At the r²SCAN level, HfTiCu2 (space group #59) shows a conventional cell volume of 124.2 Å³ and a number of formula units Z of 2.

According to PET-OMAD-S+D3(BJ) (machine-learned potential), Ga4Te2SeS (space group Cm) has a conventional cell volume of 396.6 Å³ and a number of formula units Z of 2.

According to r²SCAN+rVV10, La2ThSnSe3 (space group #9) has a volume of the conventional unit cell of 768.9 Å³ and a number of formula units Z of 4.

According to r²SCAN+rVV10, Bi3SbS6 (space group #26) has a conventional cell volume (Z = 2) of 499.2 Å³.